Computed values

## MoCrBH (P4/mbm)
DFT-r2SCAN results
net moment: 0.00 μB/formula unit

## ZrIrAl (P-62m)
DFT-r2SCAN results
net moment: 0.00 μB/formula unit

## Cr₂F₇ (Imma)
r2SCAN+U results
total magnetic moment per formula unit: 2.00 μB

## EuRuRhGe₂ (I4̄m2)
DFT-r2SCAN results
net moment per formula unit: 6.84 μB

## NiCo2Ge2 (P-6m2)
DFT (LDA) results
remark: not the ground state
magnetic moment per formula unit: 1.14 μB

## Ni₉AuPb₂ (P4/mmm)
DFT-PBEsol results
remark: another spin order may be lower
total spin moment per formula unit: 1.83 μB

## EuBiW₂O₉ (Pnma)
r2SCAN0 results
net magnetic moment: 6.00 μB/formula unit

## dolomite calcium magnesium carbonate
DFT-r2SCAN results
total magnetic moment: 0.00 μB/formula unit

## CaAl2Se4 (R-3m)
HSE06+D3 results
magnetic moment per formula unit: 0.00 μB

## Ti₃Os₂Zn (P3̄m1)
DFT-r2SCAN results
total spin moment per formula unit: 0.00 μB

## NASICON-type MnTi₄(PO₄)₆
r2SCAN+U results
total spin moment: 5.00 μB/formula unit

## CsNiWCl₆ (Pmma)
r2SCAN+U+rVV10 results
total spin moment per formula unit: 0.00 μB

## LiFeIr₂ (P4/mmm)
DFT-r2SCAN results
total magnetic moment: 0.00 μB per formula unit

## C₁₈H₁₉I₂FeN₆O₃S₂ (Cc)
rVV10 results
remark: doubtful: the run may have ended in a false, metastable or unconverged electronic or spin state; another spin order may be lower
magnetic moment: 5.00 μB/formula unit

## Pt5Si4 (I4/m)
DFT-r2SCAN results
magnetic moment per formula unit: 0.00 μB

## Ti5Mo2C3N4 (R3m)
DFT-r2SCAN results
total magnetic moment: 0.00 μB/formula unit